DFT results

P-3m1 Mg3Sb2(10-11) on P63/mmc BN(0001) / r²SCAN+rVV10 with HSE06 band edges / valence band offset of Mg3Sb2 with respect to BN: 3.59 eV / conduction band offset of Mg3Sb2 with respect to BN: -1.41 eV
PbI2(0001)/Sb2S3(100) heterostructure / r²SCAN+rVV10 with HSE06 band edges / valence band offset of PbI2 with respect to Sb2S3: -0.738 eV / conduction band offset of PbI2 with respect to Sb2S3: -0.324 eV
R-3m KPrO2(0001) on Fm-3m SrF2(111) / r²SCAN+rVV10 with HSE06 band edges (remark: 4f levels left out) / valence band offset of KPrO2 with respect to SrF2: 7.01 eV / conduction band offset of KPrO2 with respect to SrF2: 2.97 eV
Pnma BaCO3(001) on 4H SiC(0001)A / r²SCAN+rVV10 with HSE06 band edges / valence band offset of BaCO3 with respect to SiC: -3.90 eV / conduction band offset of BaCO3 with respect to SiC: -0.776 eV
CdSnAs2(100)/AlInAs2(001) [zincblende (100)] heterostructure, coincidence cell 4 / r²SCAN+rVV10 with dielectric-dependent hybrid r²SCAN band edges (remark: not checked against measurements) / valence band offset of CdSnAs2 with respect to AlInAs2: 0.30 eV / conduction band offset of CdSnAs2 with respect to AlInAs2: -1.10 eV
P63/mmc MoS2(0001) on F-43m InSb(111)A / r²SCAN+rVV10 with HSE06 band edges / valence band offset of MoS2 with respect to InSb: -0.954 eV / conduction band offset of MoS2 with respect to InSb: 0.403 eV
BaBiO3(111)/As2Se3(010) heterostructure, coincidence cell 2 / r²SCAN+rVV10 with HSE06 band edges / valence band offset of BaBiO3 with respect to As2Se3: -0.121 eV / conduction band offset of BaBiO3 with respect to As2Se3: -1.50 eV
AgAuF4(110)/HfSe2(0001) heterostructure / r²SCAN+rVV10 with HSE06 band edges / valence band offset of AgAuF4 with respect to HfSe2: -0.56 eV / conduction band offset of AgAuF4 with respect to HfSe2: 0.74 eV
SrHfO3(001)/RuSb2(010) heterostructure / r²SCAN+rVV10 with HSE06 band edges / valence band offset of SrHfO3 with respect to RuSb2: -2.89 eV / conduction band offset of SrHfO3 with respect to RuSb2: 2.33 eV
Bi2SiO5(100)/CuScO2(11-20) heterostructure / r²SCAN+rVV10 with HSE06 band edges / valence band offset of Bi2SiO5 with respect to CuScO2: -1.82 eV / conduction band offset of Bi2SiO5 with respect to CuScO2: -1.74 eV
F-43m CdS(110) on F-43m InAs(110) / HSE06 hybrid DFT / valence band offset of CdS with respect to InAs: -1.35 eV
Fm-3m NaF(100) on Fm-3m PbTe(100) / r²SCAN+rVV10 with HSE06 band edges / valence band offset of NaF with respect to PbTe: -4.53 eV / conduction band offset of NaF with respect to PbTe: 3.92 eV
NaO(0001)/V2O5(001) heterostructure / r²SCAN+rVV10 with HSE06 band edges / valence band offset of NaO with respect to V2O5: 1.65 eV / conduction band offset of NaO with respect to V2O5: 2.79 eV
Sr4As2O(001)/Ga3PO7(11-20) heterostructure / r²SCAN+rVV10 with HSE06 band edges / valence band offset of Sr4As2O with respect to Ga3PO7: 3.54 eV / conduction band offset of Sr4As2O with respect to Ga3PO7: -0.182 eV
I-42d CuGaTe2(103) on I-42d AgGaSe2(103) / r²SCAN+rVV10 (remark: not checked against measurements) / valence band offset of CuGaTe2 with respect to AgGaSe2: 0.82 eV / conduction band offset of CuGaTe2 with respect to AgGaSe2: 0.61 eV
rhombohedral MoS2(0001)/BaSiO3(001) heterostructure / r²SCAN+rVV10 with HSE06 band edges / valence band offset of MoS2 with respect to BaSiO3: 1.21 eV / conduction band offset of MoS2 with respect to BaSiO3: -3.84 eV
BiTaO4(010)/AlN(11-20) heterostructure / r²SCAN+rVV10 with HSE06 band edges / valence band offset of BiTaO4 with respect to AlN: -1.35 eV / conduction band offset of BiTaO4 with respect to AlN: -2.79 eV
ZnO(11-20)/AgGaTe2(101) heterostructure / r²SCAN+rVV10 with HSE06 band edges / valence band offset of ZnO with respect to AgGaTe2: -2.23 eV / conduction band offset of ZnO with respect to AgGaTe2: -0.77 eV
Bi2TeO6(010)/GeSe(001) heterostructure / r²SCAN+rVV10 with HSE06 band edges / valence band offset of Bi2TeO6 with respect to GeSe: -2.14 eV / conduction band offset of Bi2TeO6 with respect to GeSe: -0.51 eV
WSe2(0001)/NaF(100) heterostructure / r²SCAN+rVV10 with HSE06 band edges / valence band offset of WSe2 with respect to NaF: 3.49 eV / conduction band offset of WSe2 with respect to NaF: -3.93 eV
rhombohedral MoS2(0001)/RbO(013) heterostructure / r²SCAN+rVV10 with HSE06 band edges / valence band offset of MoS2 with respect to RbO: -0.32 eV / conduction band offset of MoS2 with respect to RbO: -2.41 eV
As2S3(010)/SrSe(100) heterostructure / r²SCAN+rVV10 with HSE06 band edges / valence band offset of As2S3 with respect to SrSe: -0.83 eV / conduction band offset of As2S3 with respect to SrSe: -1.07 eV
I4/mmm Na4OI2(001) on Pnma YCuS2(100) / r²SCAN+rVV10 with HSE06 band edges / valence band offset of Na4OI2 with respect to YCuS2: 0.294 eV / conduction band offset of Na4OI2 with respect to YCuS2: 1.37 eV
CaO(100)/PtS(101) heterostructure / r²SCAN+rVV10 with HSE06 band edges / valence band offset of CaO with respect to PtS: -1.61 eV / conduction band offset of CaO with respect to PtS: 2.13 eV